monoclinic Te (tellurium) [C2, #5]
functional: PET-MAD-S 1.6 (machine-learned potential)
volume of the conventional unit cell: 219.1 Å³
number of atoms in the cell: 6
volume per atom: 36.52 Å³

trigonal BiCo2O6 [P-31m, #162]
functional: r2SCAN+U
volume of the conventional unit cell: 91.80 Å³
number of formula units Z: 1

Ni5Pd7 [C2/m]
functional: r2SCAN meta-GGA
volume of the conventional unit cell: 321.8 Å³
number of atoms in the cell: 24
volume per atom: 13.41 Å³

La2ZrScBiSb [Imm2]
functional: vdW-DF-cx
volume of the conventional unit cell: 341.5 Å³
number of formula units Z: 2

monoclinic MnPdNi2 [C2/m, #12]
functional: HSE06 hybrid DFT
remark: doubtful: it relaxed to a cell whose proportions differ from the given one's by over 8%
volume of the conventional unit cell: 107.0 Å³
number of formula units Z: 2
volume per atom: 13.37 Å³

orthorhombic Nb3Cr8Si8 [Pnma, #62]
functional: r2SCAN meta-GGA
volume of the conventional unit cell: 1014 Å³
number of atoms in the cell: 76

orthorhombic CsPbBi [Imm2, #44]
functional: r2SCAN meta-GGA
volume of the conventional unit cell (Z = 4): 532.7 Å³

Ta3NbC4 [Cmmm]
functional: SevenNet-l3i5 (machine-learned potential)
volume of the conventional unit cell: 180.8 Å³
number of atoms in the cell: 16